MgMn3Cl8 (R-3m) / r²SCAN+U+rVV10 / net moment: 0.00 μB/formula unit
perovskite KMgF3 (Pm-3m) / r²SCAN+rVV10 / net moment: 0.00 μB/formula unit
Rb4(TeO3)Te (P3m1) / DFT (r2SCAN) / net moment: 0.00 μB/formula unit
orthorhombic Ba4Ga3Si (Pmm2) / DFT (r2SCAN) / total magnetic moment: 0.00 μB/formula unit
PbZr5Te3Se (P3m1) / DFT (r2SCAN) / total spin moment per formula unit: 0.00 μB
monoclinic Cr3Nb9S16 (P21) / DFT (r2SCAN) (remark: the magnetic order is undecided) / total magnetic moment: 0.00 μB per formula unit
triclinic IrAu5 (P-1) / DFT (PBEsol) / magnetic moment: 0.15 μB per formula unit
cubic BaThPt4 (F-43m) / DFT (r2SCAN) / total magnetic moment: 0.00 μB per formula unit
MgCo2P2 (I4/mmm) / DFT (r2SCAN) (remark: the magnetic order is undecided) / total spin moment: 0.00 μB/formula unit
rhombohedral InGeF6 (R-3) / r²SCAN+rVV10 / magnetic moment: 0.00 μB per formula unit
AlRe3O12 (Ia-3) / r²SCANh / total magnetic moment per formula unit: 0.00 μB
orthorhombic Rb2NaInP2 (Ibam) / hybrid DFT (HSE06) / total magnetic moment: 0.00 μB/formula unit
KBeP (P-6m2) / DFT (r2SCAN) / total magnetic moment: 0.00 μB/formula unit
cubic Sc2TcAl (Fm-3m) / DFT (r2SCAN) / total spin moment per formula unit: 0.00 μB
rhombohedral CuTlF4 (R-3m) / revTPSS / M_tot per f.u.: 0.48 μ_B
beta-ZrPt / DFT (r2SCAN) / net magnetic moment: 0.00 μB per formula unit
cubic GaAlF6 (Fm-3m) / DFT (r2SCAN) / net magnetic moment: 0.00 μB/formula unit
trigonal BaMnOsO6 (P312) / DFT (PBEsol) (remark: another spin order may be lower) / total spin moment per formula unit: 2.99 μB
rhombohedral MoCo3Ge4 (R3) / DFT (PBE) (remark: another spin order may be lower) / magnetic moment per formula unit: 1.49 μB
K2Ni2(SO4)3 (P213) / r²SCAN+U / net magnetic moment: 0.00 μB/formula unit
cubic CeRh2 (Fd-3m) / DFT (PBE) / total spin moment: 0.00 μB/formula unit
tetragonal Sc2Ti2CdSb (I4mm) / DFT (PBEsol) (remark: another spin order may be lower) / magnetic moment per formula unit: 0.67 μB
Fe7Ni3 (C2/m) / DFT (PBEsol) / magnetic moment: 17.61 μB/formula unit
monoclinic Ga(OH)F2 (Cc) / r²SCAN+rVV10 / magnetic moment: 0.00 μB per formula unit
Ca2Al3Ge (Cm) / r²SCAN+rVV10 / net moment: 0.00 μB/formula unit
orthorhombic LiSn2O3(OH)3 (Pnma) / r²SCAN+rVV10 / magnetic moment per formula unit: 0.00 μB
CaIrAl (Cmcm) / DFT (r2SCAN) / net moment per formula unit: 0.00 μB
Ag2HfSiO5 (Pna21) / DFT (r2SCAN) / total spin moment per formula unit: 0.00 μB
tetragonal MnNi4 (I4/m) / DFT (LDA) / magnetic moment per formula unit: 1.50 μB
Sc2W3Os (R-3m) / DFT (r2SCAN) / magnetic moment: 0.00 μB/formula unit
LiCo4AlO8 (F-43m) / DFT (r2SCAN) / magnetic moment: 0.00 μB/formula unit
orthorhombic Sc3GaS (Pnma) / DFT (r2SCAN) (remark: the magnetic order is undecided) / magnetic moment: 0.72 μB/formula unit